First-principles data

formula	space group	case	functional	cubic forces at classical thermal displacements percent of harmonic	four phonon percent of heat carrying phonons scattering	tunnelling percent of conductivity
La2Si2O7	P1	at 600 K	r2SCAN	19	21	40
InSnSe	P-3m1	at 300 K	r2SCAN+rVV10	20	18	1
ZnSnAsP	I212121	at 300 K	r2SCAN	17	11	0.00
Sm<sub>2</sub>OS<sub>2</sub>	No. 14	at 300 K	r2SCAN	16	4	6
CuPtGaO<sub>4</sub>	No. 74	at 600 K	r2SCAN	22	21	15
Bi2W3O10(TeO3)2	C2/c	at 600 K	r2SCAN	20	20	68
2H-silver cobalt oxide	No. 194	at 300 K	r2SCAN+U	14	9	0.00
ScV(PO4)2	C2/m	at 600 K	r2SCAN+U	19	8	9
Mg<sub>2</sub>NiO<sub>3</sub>	No. 71	at 600 K	r2SCAN+U	21	13	4
Ta2O5	Pmmn	at 600 K	r2SCAN	20	17	14
inverse spinel magnesium indium oxide	No. 74	at 600 K	r2SCAN	26	7	5
aluminum antimonide	-	at 600 K	r2SCAN+rVV10	24	32	1
SiPN<sub>3</sub>	No. 9	at 600 K	r2SCAN	15	8	2
RuP<sub>2</sub>O<sub>7</sub>	No. 2	at 300 K	r2SCAN	13	16	4
MnP-type platinum monogermanide	-	at 600 K	r2SCAN	29	20	12
CdIn2SnAs4	I-42m	at 300 K	r2SCAN+rVV10	19	24	1